Simulation summary

[r2SCAN+rVV10] Im-3m Fe(100) on C2/c CaAl4O7(100) (remark: this method failed a lab check: work of separation): work of separation per unit area = 1.09 J/m2
[r2SCAN+rVV10] Ru5Si3(110) (Pbam) on top of Li2Te(111) (Fm-3m) (remark: this method failed a lab check: work of separation): work of separation per unit area = 1.35 J/m2
[r2SCAN+rVV10] YN(100) (Fm-3m) on top of MgGeN2(100) (Pna21): work of separation per unit area = 1.54 J/m2, shortest nearest-neighbor distance across the interface = 1.96 Å, interfacial dipole energy = -1.17 eV
[r2SCAN+rVV10] MgAl2O4(001) (spinel type)/Re(0001) interface (remark: this method failed a lab check: a work of adhesion's change between two substrates): interface separation energy = 0.86 J/m2, work of adhesion (capped at twice the metal surface energy) = 0.86 J/m2, wetting angle = 137 degrees